First-principles data

r2SCAN+rVV10 gives La4AuSeS2 (space group P2/m) a La 5d contribution to N(EF) in states per eV per La atom of 1.09, a La 4f contribution to N(EF) in states per eV per La atom of 0.15, an Au 5d contribution to N(EF) in states per eV per Au atom of 0.069, a Se 4p contribution to N(EF) in states per eV per Se atom of 0.075 and a S 3p contribution to N(EF) in states per eV per S atom of 0.12.
r2SCAN+rVV10 gives intermetallic Ba2MgPd4Bi3 (space group P-4m2, #115) an abs. cross section per particle volume (small sphere in water, 400–700 nm) of 25 μm²/μm³ and an abs. cross section per particle volume (small sphere in water, 700–1350 nm) of 7.6 μm²/μm³.
DFT (r2SCAN) predicts that TiHg (space group P4/nmm) has a magnetic moment of 0.00 μB per atom.
DFT (r2SCAN) predicts that the tantalum cobalt gallium antimonide Ta2Co2GaSb (space group I-42d, #122) has a Ta RMS displacement per axis at 298 K of 0.055 angstrom, a Co RMS displacement per axis at 298 K of 0.057 angstrom, a Ga RMS displacement per axis at 298 K of 0.065 angstrom and a Sb RMS displacement per axis at 298 K of 0.056 angstrom.
r2SCAN with HSE06 band edges predicts that a selenium-on-sulfur antisite in ordered ZnSe0.875S0.125 (space group F-43m, #216) (optimal growth conditions for forming the defect) (remark: Its formation energy is below zero at every Fermi level, so either the crystal takes up this defect in bulk, or a competing phase that would limit it isn't listed) has a midgap formation energy of -0.14 eV.
r2SCAN+SOC predicts that conduction electrons in InLaPO (space group R-3m, #166) has a thermopower at room temperature for a doping level of 1e+18 cm⁻³ of -644 μV K⁻¹, a thermopower at room temperature for a doping level of 1e+19 cm⁻³ of -446 μV K⁻¹, a thermopower at room temperature for a doping level of 1e+20 cm⁻³ of -248 μV K⁻¹ and a thermopower at room temperature for a doping level of 1e+21 cm⁻³ of -74 μV K⁻¹.
DFT (r2SCAN) predicts that the cadmium beryllium sulfide CdBeS2 (space group P-4m2, #115) has an energy above hull (E_hull) of 95 meV atom⁻¹, an atomisation energy per atom of 3.62 eV/atom and a ρ_calc of 3.99 g/cm^3.
DFT (r2SCAN) gives intermetallic CaScNi10 (space group Pmmm, #47) a Sc quadrupolar coupling magnitude of 20.5 MHz and a highest nuclear quadrupole resonance frequency of scandium of 4.39 MHz.